DFT results

Zn6Pd5Mn [Immm, no. 71] by r²SCAN + SOC -> κ (magnetic hardness) 1.46, theoretical (BH)_max 14 kJ/m³, spin contribution to the magnetization 0.26 T